First-principles data

Q: What does GGA-PBEsol give for Gd$_4$PdO$_7$ [C2/m, No. 12]?
A: The unit cell volume (24 atoms) is 322.8 Å³.

Task: estimate the r2SCAN+rVV10 result for LiAgCeBr$_6$ [P$\bar{3}$1c, No. 163].
Answer: unit-cell volume 516.2 Å³ and number of formula units Z 2

Q: What does GGA-PBE give for TiCo [Pm$\bar{3}$m, No. 221] (remark: not the ground state)?
A: The volume of the conventional unit cell is 26.61 Å³ and the number of atoms in the cell is 2.

Task: estimate the vdW-DF-cx result for rock-salt NbC.
Answer: volume of the unit cell (Z = 4) 90.11 Å³ and volume per atom 11.26 Å³

Q: What does r2SCAN meta-GGA give for Li$_2$YSc$_6$ZrV$_2$N$_{11}$ [Pm, No. 6]?
A: The unit-cell volume is 501.4 Å³ and the number of atoms in the cell is 46.

Q: What does r2SCAN+U give for delafossite CuFeO$_2$?
A: The unit cell volume (hexagonal axes) is 137.0 Å³, the number of atoms in the cell is 12 and the volume per atom is 11.42 Å³.

Q: What does GGA-PBEsol give for Mg2ZnSi [Amm2]?
A: The unit cell volume is 148.1 Å³ and the number of formula units Z is 2.

Q: What does GGA-PBEsol give for RhCu2Al [P4/mmm]?
A: The volume of the unit cell is 49.63 Å³, the number of atoms in the cell is 4 and the volume per atom is 12.41 Å³.

Q: What does DFT-LDA give for Al$_2$SeS [R3m, No. 160]?
A: The unit cell volume (hexagonal axes) is 267.5 Å³, the number of formula units Z is 3 and the volume per atom is 22.29 Å³.

Q: What does r2SCAN meta-GGA give for Y$_2$Pd$_4$SnSi$_3$ [Amm2, No. 38]?
A: The cell volume (20 atoms) is 364.3 Å³.

Task: estimate the GGA-PBEsol result for Sc$_3$Cu$_4$Si$_4$ [Immm, No. 71].
Answer: cell volume V (22 atoms) 323.0 Å³ and volume per atom 14.68 Å³

Task: estimate the r2SCAN meta-GGA result for Ag$_3$SF$_2$ [Immm, No. 71].
Answer: unit cell volume 191.0 Å³, number of atoms in the cell 12 and volume per atom 15.92 Å³

Task: estimate the GGA-PBEsol result for ScLaAl2O6 [P-3m1].
Answer: volume of the unit cell (10 atoms) 117.8 Å³

Task: estimate the rev-vdW-DF2 result for As$_4$SeS$_2$ [R$\bar{3}$m, No. 166].
Answer: unit cell volume (hexagonal axes, 21 atoms) 448.8 Å³ and volume per atom 21.37 Å³

Task: estimate the r2SCAN meta-GGA result for NbAu$_6$Zn [P4/mmm, No. 123].
Answer: unit cell volume 138.1 Å³ and number of formula units Z 1

Task: estimate the r2SCANh result for KInTe$_2$ [I4/mcm, No. 140].
Answer: unit cell volume (16 atoms) 561.8 Å³

Task: estimate the r2SCAN meta-GGA result for Mg$_2$Zr$_3$Pd$_3$ [P6$_3$/mcm, No. 193].
Answer: cell volume V 301.1 Å³ and number of formula units Z 2

Q: What does HSEsol give for KAuS$_2$ [P4/mbm, No. 127]?
A: The unit cell volume (8 atoms) is 194.0 Å³.

Q: What does r2SCAN+rVV10 give for TaO$_2$ [C2/m, No. 12]?
A: The cell volume is 273.1 Å³ and the number of atoms in the cell is 24.

Task: estimate the GGA-PBEsol result for wurtzite GaN [P63mc].
Answer: conventional cell volume 45.44 Å³ and number of formula units Z 2

Task: estimate the LAK result for SbSeI [Pnma, No. 62].
Answer: volume of the conventional unit cell (Z = 4) 431.3 Å³

Q: What does r2SCAN+rVV10 give for K4MgO3 [Cc]?
A: The conventional cell volume (Z = 4) is 669.8 Å³.

Task: estimate the optB88-vdW result for VPt2Ni2 [C2/m].
Answer: unit cell volume (Z = 2) 132.2 Å³

Q: What does r2SCAN+D3(BJ) give for SiGe$_3$S$_8$ [I$\bar{4}$2m, No. 121]?
A: The unit cell volume is 524.2 Å³ and the number of formula units Z is 2.

Q: What does r2SCAN meta-GGA give for MgIn3SiAs4P [C222]?
A: The conventional cell volume is 1029 Å³, the number of atoms in the cell is 40 and the volume per atom is 25.73 Å³.

Q: What does GGA-PBE give for Cs2ClBr [P4/mmm]?
A: The volume of the unit cell (4 atoms) is 159.0 Å³ and the volume per atom is 39.75 Å³.

Task: estimate the r2SCAN+U+rVV10 result for K$_2$MoBr$_5$Cl [C2, No. 5].
Answer: cell volume (Z = 2) 541.6 Å³

Q: What does r2SCAN meta-GGA give for LuTaO$_4$ [I4$_1$/a, No. 88]?
A: The conventional cell volume is 286.5 Å³, the number of atoms in the cell is 24 and the volume per atom is 11.94 Å³.

Q: What does PET-OMAD-S (machine-learned potential) give for Hf$_3$Pt$_2$NiAl$_3$ [P$\bar{6}$2m, No. 189]?
A: The conventional cell volume is 148.7 Å³ and the number of formula units Z is 1.

Q: What does AM05 give for half-Heusler ScPtSb?
A: The conventional cell volume (Z = 4) is 251.0 Å³.

Q: What does GGA-PBEsol give for FeHg$_2$SeTe$_2$ [C2/m, No. 12] (remark: doubtful: the cells may differ in a second way, such as a distortion that only some of them made, so their differences needn't come from the stated change)?
A: The unit cell volume (24 atoms) is 579.8 Å³.

Q: What does r2SCAN meta-GGA give for Fe$_2$Au$_5$Si [Pbam, No. 55] (remark: not the ground state)?
A: The cell volume is 257.7 Å³, the number of formula units Z is 2 and the volume per atom is 16.11 Å³.